r2SCAN meta-GGA run on ReGaSi (P4/nmm) finished: E_form = -0.33 eV atom⁻¹
DFT-LDA run on S2Sb2Se (R-3m, No. 166) (remark: doubtful: it relaxed to a cell whose proportions differ from the given one's by over 8%) finished: E_form = -0.33 eV atom⁻¹
rVV10 run on F4H2Hg (C2/m, No. 12) finished: E_form = -1.55 eV atom⁻¹
r2SCAN meta-GGA run on Sr2Ta2O7 (C2/m) finished: E_form = -3.22 eV atom⁻¹
r2SCAN meta-GGA run on CuGeMg (P4/nmm, No. 129) finished: E_form = -0.19 eV atom⁻¹
r2SCAN meta-GGA run on RaAu2F8 (I-4) finished: E_form = -2.09 eV atom⁻¹
r²SCAN+U run on O8SrV4 (C2/m, No. 12) finished: E_form = -2.61 eV atom⁻¹
PET-OMAD-S (machine-learned potential) run on Sn2Y3Zr (P-4m2, No. 115) finished: E_form = -0.66 eV atom⁻¹
r²SCAN+rVV10 run on BiC3N3H6S6 (P-1, No. 2) finished: E_form = -0.15 eV atom⁻¹
r2SCAN meta-GGA run on Ga3PtZr4 (Pmm2, No. 25) finished: E_form = -0.80 eV atom⁻¹
DFT-LDA run on Ti2CoAu (P4/mmm) (remark: doubtful: it includes the strain energy of another functional's geometry) finished: E_form = -0.36 eV atom⁻¹
r²SCAN+D3(BJ) run on S4Sn3Te4Zr (P2/m, No. 10) (remark: doubtful: it includes the strain energy of another functional's geometry) finished: E_form = -0.60 eV atom⁻¹
r2SCAN meta-GGA run on Cu3TaSe3S (R3m) finished: E_form = -0.63 eV atom⁻¹
DFT (PBEsol) run on CdCl6CsGa (P312, No. 149) finished: E_form = -1.36 eV atom⁻¹
r2SCAN meta-GGA run on In2Mg8Ru (Immm, No. 71) finished: E_form = -0.07 eV atom⁻¹
r²SCAN+rVV10 run on CrTe2Tl (P-3m1, No. 164) finished: E_form = -0.43 eV atom⁻¹